Calculated properties

compound  space group  method  result
Pd-Pt-In compound Pd2Pt9In  P4/mmm, no. 123  DFT-r2SCAN  unit cell volume 185.9 Å³; number of formula units Z 1
YSi2  Fddd  PET-OMAD-S (machine-learned potential)  volume of the conventional unit cell (24 atoms) 448.7 Å³
sodium bismuth selenide NaBiSe2  R3m, no. 160  PET-OMAD-S (machine-learned potential)  volume of the conventional unit cell (hexagonal axes) 323.6 Å³; number of formula units Z 3
Mg-Pt-Zn compound Mg5Pt4Zn4  I4/m, no. 87  DFT-r2SCAN  cell volume V 435.8 Å³; number of atoms in the cell 26
potassium barium mercury antimonide K2BaHgSb2  Pmc2_1, no. 26  PBE0  unit cell volume 446.3 Å³; number of atoms in the cell 12
Gd2Ni3GeSi  P2_1/c, no. 14  PBE+U  volume of the conventional unit cell 497.3 Å³; number of formula units Z 4
Tl2HfO2F2  I4/mmm, no. 139  DFT-HSE06  volume of the unit cell (14 atoms) 265.2 Å³
barium nitride Ba2N  R-3m, no. 166  rev-vdW-DF2  unit cell volume (hexagonal axes) 304.5 Å³; number of atoms in the cell 9
potassium sodium oxide K2Na8O5  C2/m, no. 12  DFT-r2SCAN  unit-cell volume (30 atoms) 474.9 Å³; volume per atom 15.83 Å³
MgPd5In3Si  R3m  DFT-PBEsol  volume of the conventional unit cell (hexagonal axes) 485.1 Å³; number of formula units Z 3
PdAgAu  C2  DFT-r2SCAN  cell volume (Z = 4) 197.5 Å³
TaNbNi  Ima2  SevenNet-0 (machine-learned potential)  unit cell volume (Z = 4) 190.2 Å³
scandium gallium oxide Sc3GaO6  R3, no. 146  PET-MAD-S 1.6 (machine-learned potential)  unit cell volume (hexagonal axes) 334.8 Å³; number of atoms in the cell 30; volume per atom 11.16 Å³
Ni-Cu-Zn compound NiCuZn2  P4/mmm, no. 123  DFT-r2SCAN  volume of the conventional unit cell (Z = 1) 47.96 Å³
Zr2TiPd2Ni2As4  Pm, no. 6  DFT-r2SCAN  conventional cell volume 182.8 Å³; number of formula units Z 1
Pt-Al-Pb compound PtAlPb  F-43m, no. 216  TPSS  volume of the unit cell 256.4 Å³; number of formula units Z 4
Y-Ni-Sn compound Y3NiSn2  Pnma, no. 62  DFT-r2SCAN  volume of the unit cell (24 atoms) 611.5 Å³
SnGe6C  P3m1, no. 156  DFT-PBE  volume of the unit cell (8 atoms) 181.1 Å³; volume per atom 22.64 Å³
Pt-Ag-Ga compound PtAgGa2  Pmc2_1, no. 26  SevenNet-l3i5 (machine-learned potential)  cell volume V (8 atoms) 142.2 Å³
MgCd3Zn2S6  P3m1  DFT-HSE06  unit cell volume 277.9 Å³; number of atoms in the cell 12
Al2GeO5  I4_1/amd, no. 141  DFT-r2SCAN  conventional cell volume (32 atoms) 342.7 Å³; volume per atom 10.71 Å³
PbGe3O8  C2/m  MACE-MPA-0 (machine-learned potential)  unit cell volume (Z = 2) 260.8 Å³
Rb3AuSn4  Pmmn  DFT-r2SCAN  unit cell volume (16 atoms) 636.0 Å³
TaMo7  P4/mmm  SOGGA11  unit cell volume (Z = 1) 126.8 Å³